crystal	space group	system	theory	mean outward shift of the defect site's first shell of neighbours [Å]	largest shift of a host atom [Å]
Pt₃SrP	C2/m	V_Sr⁰ center, supercell size: 30 atoms	r2SCAN	-0.074	0.347